DFT results

Fe3Ni8 (C2/m) by Meep, on r2SCAN => wire-grid extinction ratio at 365 nm 27.9 dB, wire-grid transmittance at 365 nm 71 %
HfTaGeAs3 (Pmm2), gap: HSE06, wavelength: 365, period: 100, width: 30, height: 150 by Meep, on PBEsol => wire-grid extinction ratio at 365 nm 42.3 dB, wire-grid transmittance at 365 nm 62 %
Hf5Ge3B (P63/mcm) by Meep, on r2SCAN => wire-grid extinction ratio at 365 nm 34.4 dB, wire-grid transmittance at 365 nm 65 %
3R-MoS2 (R3m) by Meep, on r2SCAN with the gap of HSE06 => wire-grid extinction ratio at 365 nm 55.1 dB, wire-grid transmittance at 365 nm 58 %
AlCa3Sb3 (Pnma) by Meep, on r2SCAN with the gap of HSE06 => wire-grid extinction ratio at 365 nm 46.5 dB, wire-grid transmittance at 365 nm 61 %
Zr7N8 (P-1) by Meep, on r2SCAN => wire-grid extinction ratio at 365 nm 8.3 dB, wire-grid transmittance at 365 nm 77 %